Q: What does r2SCAN+U+rVV10 give for CdMn2Cl6 (P-31m)?
A: The separation of the two highest valence bands in the VBM spin channel is 0.00 eV.

Q: What does r2SCAN+rVV10 give for Tl2OsCl6 (C2/m)?
A: The separation of the two highest valence bands in the VBM spin channel is 0.36 eV.

Task: estimate the r2SCAN+U result for CoGeAsO6 (C2/c).
Answer: separation of the two highest valence bands in the VBM spin channel 0.11 eV

Task: estimate the DFT (r2SCAN) result for Y2MnS4 (Cmc21).
Answer: separation of the two highest valence bands in the VBM spin channel 0.02 eV